DFT results

We ran DFT (PBEsol) on Ag$_{3}$Pd (I4/mmm) (in the Ag$_{3}$Cu lattice) and found that its min. optical phonon freq. at Γ (imag. as negative) is 138.2 1/cm. We ran r2SCAN shifted to the HSE06 gap on Mg2WO5 (Cmcm) and found that its absorption threshold for vertical transitions at α = 1 μm⁻¹ is 4.52 eV, its computed absorption onset energy minus bandgap is 0.62 eV, its absorption threshold for vertical transitions at α = 10 μm⁻¹ is 5.00 eV, its direct optical absorption coefficient α at λ = 589 nm is 0.00 per μm and its ideal solar cell efficiency η (thickness L = 0.5 μm, direct absorption) is 0.0 %.